Simulation summary

DFT-r2SCAN predicts that Cu2InSn in Pmm2 has a colour CIELAB (L*) of 90, a colour CIELAB (a*) of -2, a colour CIELAB (b*) of 1 and a colour CIELAB (C*) of 2.